First-principles data

| Formula | Symmetry | Theory | Result |
|---|---|---|---|
| orthorhombic MgCoBO4 | Pnma, orthorhombic | r2SCAN | hull distance 0.0 meV atom⁻¹; cohesive energy of the solid 5.75 eV per atom; volumetric mass density 4.35 g/cm³ |
| C8H2O4Br4 | C2/m | r²SCAN+rVV10 | hull distance 213 meV atom⁻¹; cohesive energy of the solid 4.97 eV per atom; volumetric mass density 2.73 g/cm³ |
| Tl4Mn3InF12 | Im-3m | r²SCAN+U | hull distance 61 meV atom⁻¹; volumetric mass density 6.90 g/cm³; E_form (SOC) -2.417 eV per atom |
| monoclinic RbSrRuO3 | C2/m, monoclinic | r2SCAN | hull distance 11 meV atom⁻¹; cohesive energy of the solid 4.78 eV per atom; volumetric mass density 5.19 g/cm³ |